First-principles data

MgNiH3 (space group Pm-3m, No. 221) by r2SCAN => volume of the unit cell 36.40 Å³, number of formula units Z 1, volume per atom 7.280 Å³